[r2SCAN meta-GGA] Al2As2Ga2O9 (Pbam): one-dimensional rms displacement of Ga atoms at 0 K = 0.036 Å, one-dimensional rms displacement of Al atoms at 0 K = 0.043 Å, one-dimensional rms displacement of As atoms at 0 K = 0.036 Å, one-dimensional rms displacement of O atoms at 0 K = 0.056 Å